Computed values

GdSI (space group Pmmn) / r2SCAN+rVV10 / E_form -2.0 eV per atom
Pb2Pd2Sr (space group P4/nmm) / DFT-r2SCAN / E_form -0.6 eV per atom
PdCsHCl6 (space group P-1) / r2SCAN+rVV10 / E_form -1.0 eV per atom
Al2Co5Te3 (space group P2_1/m) / r2SCAN+rVV10 / E_form -0.1 eV per atom
PdCoGe2Si2 (space group R-3m) / DFT-r2SCAN / E_form -0.2 eV per atom
Ca8Sb5As (space group I-4) / r2SCAN+rVV10 / E_form -1.2 eV per atom
Ga12PoS11 (space group P321) / HSE06+D3 / E_form -0.7 eV per atom
DyErAg2Te4 (space group Cmm2) / r2SCAN+rVV10 / E_form -1.1 eV per atom
KVO3 (space group Pbcm) / DFT-HSE06 / E_form -2.4 eV per atom [lab value: formation enthalpy = -2.425 eV/atom (orthorhombic)]
BiAg2NaI6 (space group R3) / r2SCAN+rVV10 / E_form -0.6 eV per atom
PbTl3Hf8C4 (space group R-3m) / DFT-r2SCAN / E_form -0.7 eV per atom
PrLuSe3 (space group Cmcm) / vdW-DF2 / E_form -1.9 eV per atom
Pt3SSe3Te2 (space group Cm) / rev-vdW-DF2 / E_form -0.4 eV per atom
La6N4SO (space group C2/m) / DFT-PBEsol / E_form -1.8 eV per atom
LaPd6Te2 (space group I4mm) / DFT-r2SCAN / E_form -0.5 eV per atom
Na2TeI6 (space group R-3) / r2SCAN+rVV10 / E_form -0.7 eV per atom